We ran r²SCAN on tetragonal NbTiY2Ge2 (P-4m2) and found that its (ρλ)_ab is 16.93 10⁻¹⁶ Ω m² and its out-of-plane (c-axis) ρλ product is 76.98 10⁻¹⁶ Ω m².

We ran GGA-PBEsol on YNi2GeP (I4mm) and found that its (ρλ)_ab is 14.66 10⁻¹⁶ Ω m², its out-of-plane (c-axis) ρλ product is 8.953 10⁻¹⁶ Ω m², its Poisson's ratio (Voigt–Reuss–Hill average) is 0.281, its longitudinal sound velocity vl (polycrystalline) is 5.918 km/s, its aggregate shear-wave velocity VS is 3.266 km/s and its elastic Debye temperature θD is 443.5 K.

We ran r²SCAN on rhombohedral Zn2GaGe (R3m) (at the lattice parameters of GaAl2Ge) and found that its (ρλ)_ab is 9.217 10⁻¹⁶ Ω m² and its out-of-plane (c-axis) ρλ product is 6.330 10⁻¹⁶ Ω m².

We ran r²SCAN on tetragonal PdMoZr2 (P4/mmm) and found that its (ρλ)_ab is 12.42 10⁻¹⁶ Ω m² and its out-of-plane (c-axis) ρλ product is 16.51 10⁻¹⁶ Ω m².

When Y2NiAuC (P4/mmm) (on the lattice of Y2NiCuC) is calculated with GGA-PBEsol, the (ρλ)_ab is 15.07 10⁻¹⁶ Ω m² and the out-of-plane (c-axis) ρλ product is 7.561 10⁻¹⁶ Ω m².

When Sr2RhAl (R3m) is calculated with GGA-PBEsol, the (ρλ)_ab is 18.44 10⁻¹⁶ Ω m², the out-of-plane (c-axis) ρλ product is 19.98 10⁻¹⁶ Ω m², the Poisson's ratio (Voigt–Reuss–Hill average) is 0.358, the longitudinal sound velocity vl (polycrystalline) is 3.113 km/s, the aggregate shear-wave velocity VS is 1.462 km/s and the elastic Debye temperature θD is 154.4 K.

We ran r²SCAN on tetragonal CaN2 (I4/mmm) and found that its (ρλ)_ab is 13.73 10⁻¹⁶ Ω m² and its out-of-plane (c-axis) ρλ product is 6.493 10⁻¹⁶ Ω m².

We ran DFT-LDA on rocksalt ZrN (Fm-3m) (+1.5% equibiaxial strain in (111)) and found that its (ρλ)_ab is 6.667 10⁻¹⁶ Ω m², its out-of-plane (c-axis) ρλ product is 6.658 10⁻¹⁶ Ω m², its strain energy is 6.653 meV/atom and its avg. in-plane stress (+ = tension) is 6.428 GPa.

When trigonal TaV2 (P-3m1) is calculated with r²SCAN, the (ρλ)_ab is 5.319 10⁻¹⁶ Ω m² and the out-of-plane (c-axis) ρλ product is 4.514 10⁻¹⁶ Ω m².